Q: What does PET-OMAD-S (machine-learned potential) give for TaNb4Ru5 (P4/m)?
A: The lowest zone-center optical phonon frequency (negative if imaginary) is 71.18 cm⁻¹.